DFT results

Formula; Symmetry; Functional; Result
LiTiIrSn; F-43m; r2SCAN; unit cell volume (Z = 4) 247.1 Å³
inverse perovskite Ti3InN; -; AM05; "cell volume V 71.34 Å³; number of atoms in the cell 5"
Ba2CdAsP; Ima2; HSE06; "cell volume 634.0 Å³; number of formula units Z 4; volume per atom 31.70 Å³"
CuZnSn2O6; R3; MACE-MPA-0 (machine-learned potential); unit cell volume (hexagonal axes, 30 atoms) 355.1 Å³
AuBiSb2; C2/m; r2SCAN+rVV10; "volume of the unit cell 214.6 Å³; number of atoms in the cell 8"
KAlF4; P4/mbm; r2SCAN; volume of the unit cell (Z = 2) 155.6 Å³
SnTiTe4; P2/m; LDA; "cell volume V 171.5 Å³; number of formula units Z 1"
Mn3Co2IrSi6; C2/m; r2SCAN; "unit cell volume (24 atoms) 261.2 Å³; volume per atom 10.88 Å³"